## OsAsSe in P21/c, start: r²SCAN
G0W0@r2SCAN results
least direct gap by G0W0 from r2SCAN: 1.56 eV
excess of the least direct gap over the band gap by G0W0 from r2SCAN: 0.23 eV

## orthorhombic MgZnS2 in Pna2_1, start: r²SCAN
G0W0@r2SCAN results
least direct gap by G0W0 from r2SCAN: 4.65 eV
excess of the least direct gap over the band gap by G0W0 from r2SCAN: 0.00 eV